| Crystal | Space group | Functional | Result |
|---|---|---|---|
| RaIr2Si2 | I4/mmm | PBEsol | E_f -0.73 eV atom⁻¹ |
| Cu4ScP2 | No. 136 | a learned potential, quasi-harmonic to first order, on a structure that the potential relaxed and DFT didn't | linear thermal expansion coefficient αc at 300 K calculated with a machine learning interatomic potential 15.5 10⁻⁶/K |